Computed values

La2Ru2Al(100) [Immm]
functional: DFT (r2SCAN)
surface energy: 0.83 J/m2

TiSiC2 [P-4m2]
functional: DFT (LDA)
hole mass (harmonic mean over directions): 1.152 m_e
shear modulus (Hill average): 58.41 GPa
Young's modulus (Hill average): 159.6 GPa
elastic constant C11: 373.4 GPa
elastic constant C12: 72.77 GPa